DFT results

ScAl2F9 in P-3m1, (01-11) surface, ending in half a plane of F over F and ScAl2F6
functional: r2SCAN
energy of filled surface states above the top of the valence band: 2.33 eV
energy separation of unfilled surface states below the conduction-band bottom: 0.44 eV
azimuthally averaged tensile surface stress: 1.2 N/m